Calculated properties

Compound, Space group, Theory, Mean atomic volume [A^3/atom]
NiIrPt intermetallic, P4mm, r²SCAN, 13